| Compound | Space group | Functional | Remark | Magnetic moment [μB per formula unit] |
|---|---|---|---|---|
| tetragonal La2FeVO6 | P4/mmm, no. 123 | vdW-DF-cx | another spin order may be lower | 4.42 |
| Fr3MnO4 | P21/m | r2SCAN+U | - | 0.00 |
| monoclinic VSSe | Cm, no. 8 | rev-vdW-DF2 | another spin order may be lower | 0.75 |
| trigonal YTh2HO5 | P3m1, no. 156 | r2SCAN | - | 0.00 |
| tetragonal Bi2O2Te | I4/mmm, no. 139 | r2SCAN+rVV10 | - | 0.00 |
| hexagonal LaHgGa | P63mc, no. 186 | r2SCAN | - | 0.00 |
| triclinic Ti3Si5O16 | P1, no. 1 | r2SCANh | - | 0.00 |
| cubic Rb2AgCrF6 | Fm-3m, no. 225 | r2SCAN+U | - | 0.00 |